Computed values

1. CoFe2MgC in P4/mmm, #123: r2SCAN with spin–orbit coupling orbital moment per Fe atom for M ∥ [1 1 0.32] 0.071 μ_B, orbital moment per Co atom for M ∥ [1 1 0.32] 0.065 μ_B, orbital moment per Fe atom for M ∥ [−0.16 −0.16 1] 0.047 μ_B, orbital moment per Co atom for M ∥ [−0.16 −0.16 1] 0.088 μ_B
2. InSbTe3 in R3m, #160, electrons: HSE06 with spin–orbit coupling maximum S²σ/τ at 300 K 19 ×10¹⁰ W/(m K² s), maximum S²σ/τ at 600 K 57 ×10¹⁰ W/(m K² s), maximum S²σ/τ at 900 K 93 ×10¹⁰ W/(m K² s)
3. cobalt phosphosulfide in P21/c, #14: DFT-PBEsol formation energy -0.71 eV per atom
4. CuYOS in P4/nmm, #129: DFT-r2SCAN stiffness coefficient c11 208 GPa, stiffness coefficient c12 55.3 GPa, stiffness coefficient c13 63.9 GPa, stiffness coefficient c33 130 GPa, stiffness coefficient c44 27.8 GPa, stiffness coefficient c66 52.7 GPa
5. CdNi2Pr2 in P4/mbm, #127: DFT-r2SCAN energy width ΔE of the hyperbolic window 0.00 eV, average imaginary part of the interband relative permittivity (800–2500 nm) 48
6. Rh2La2Ge in C2/c, #15: DFT-r2SCAN reflectance (λ = 450 nm) 50 %, reflectance (λ = 550 nm) 49 %, reflectance (λ = 633 nm) 52 %, reflectance (λ = 650 nm) 52 %
7. GaCo3Mg2 in P63/mmc, #194: DFT-r2SCAN (remark: metallic, and in good metals electrons carry most of the heat) Pugh ratio (K/G) 1.82, longitudinal speed of sound 5.87 km s⁻¹, v_t 3.30 km s⁻¹, mean acoustic wave velocity 3.68 km s⁻¹, Θ_D 455 K, amorphous limit of the lattice thermal conductivity 1.2 W/(m K)
8. TiPo3O8 in Ia-3: HSEsol cell volume per atom 12.9 Å3/atom
9. K2Te in Fm-3m: DFT-HSE06 high-frequency dielectric constant ε_∞ 3.21, index of refraction (n) 1.79, n_max − n_min 0.000, reflectivity below the band gap 0.080, optical polarizability 13.6 Å³ per formula unit
10. GaAlBAs2P in P1, P1 order with 56% unlike pairs: B3PW91 (remark: doubtful: it includes the strain energy of another functional's geometry) ΔE relative to the C2 configuration -0.281 meV per atom
11. NaBiIn4S8 in R3m: r2SCAN+rVV10 in-plane (ab) electron effective mass 0.19 m_0, electron mass parallel to the c-axis 0.15 m_0
12. ordered Hf0.25Zr0.75S2 in R-3m, #166, holes: HSE06 with spin–orbit coupling Seebeck coefficient (1e+18 cm⁻³ doping, 900 K) 726 μV K⁻¹, Seebeck coefficient (1e+19 cm⁻³ doping, 900 K) 528 μV K⁻¹, Seebeck coefficient (1e+20 cm⁻³ doping, 900 K) 330 μV K⁻¹, Seebeck coefficient (1e+21 cm⁻³ doping, 900 K) 145 μV K⁻¹
13. HoTlSe2 in R-3m, #166, for T = 600 K: r2SCAN+rVV10 third-order force as a percentage of the second-order force for classical thermal displacements 29, 100 × τ_4ph⁻¹/τ_total⁻¹ for heat-carrying modes 29, coherences' conductivity κ_C as a percentage of total lattice thermal conductivity 13
14. C5H15Cl2NPW in P-1, #2: r2SCAN+rVV10 stiffness coefficient c24 2.3 GPa, stiffness coefficient c25 -2.1 GPa, stiffness coefficient c26 -2.2 GPa, stiffness coefficient c34 -2.9 GPa, stiffness coefficient c35 -1.0 GPa, stiffness coefficient c36 1.1 GPa
15. Al4Au3AgSr2 in P-4m2, #115: DFT-r2SCAN imaginary part of the interband dielectric function at 0.5 eV 111, imaginary part of the interband dielectric function at 0.75 eV 59, imaginary part of the interband dielectric function at 1 eV 31, imaginary part of the interband dielectric function at 1.25 eV 24, imaginary part of the interband dielectric function at 1.5 eV 18, imaginary part of the interband dielectric function at 2 eV 14
16. Pd2O2F3 in C2/c: DFT-r2SCAN plasma frequency 1.47 eV, r.m.s. Fermi speed 2.24 ×10⁵ m/s, figure of merit ρ_0λ 54.9 ×10⁻¹⁶ Ω m², ω_p,min 0.25 eV, largest principal plasma frequency 1.83 eV, best-axis ρλ 35.2 ×10⁻¹⁶ Ω m²
17. magnesium chromite in Cmcm, #63, for T = 300 K: r2SCAN+U third-order force as a percentage of the second-order force for classical thermal displacements 13, 100 × τ_4ph⁻¹/τ_total⁻¹ for heat-carrying modes 12, coherences' conductivity κ_C as a percentage of total lattice thermal conductivity 4
18. Ir2CoMoV2Si3 in Amm2, #38: DFT-PBEsol density 10.16 g cm⁻³, average distance from each atom to its closest neighbor 2.371 Å, cell parameter a 3.692 Å, lattice parameter b 10.61 Å, cell length c 6.054 Å, average of the 15 shortest interatomic distances from the V site 2.835 Å
19. TiCaRbF6 in Imma, #74: r2SCAN+U number of electrons in occupied 4p states per Rb atom 6.0, rubidium 4p band centre (filled states only, valence band top at zero) -10.46 eV, number of electrons in occupied 3d states per Ti atom 2.0, titanium 3d band centre (filled states only, valence band top at zero) -3.56 eV, number of electrons in occupied 2p states per F atom 5.7, fluorine 2p band centre (filled states only, valence band top at zero) -5.26 eV
20. LiCu4Mg5S5O20F5 in P-1, #2: DFT-r2SCAN cell volume per atom 11.6 Å3/atom
21. PbCdF6 in R-3, #148: DFT (LDA) formation energy -2.16 eV per atom
22. Zn3Mg3Hg2Cd2Se10 in Pm, #6: DFT-r2SCAN strong optical absorption onset E_onset at 10 μm⁻¹ 2.877 eV, R(589 nm) 20.58 %, real refractive index (589 nm) 2.637, imaginary refractive index (589 nm) 0.231, real refractive index (193 nm) 2.044
23. RaPa(PO4)2 in C2/c: DFT-HSE06 theoretical band gap 3.36 eV
24. strontium hypophosphite in C2/c, #15, electrons: HSE06 with spin–orbit coupling maximum S²σ/τ at 300 K 11 ×10¹⁰ W/(m K² s), maximum S²σ/τ at 600 K 24 ×10¹⁰ W/(m K² s), maximum S²σ/τ at 900 K 29 ×10¹⁰ W/(m K² s)